* Sc2Zr2Ti3MnP4 (Cmm2): PBEsol+DMFT electronic heat capacity coefficient γ 44.58 mJ/(mol K²)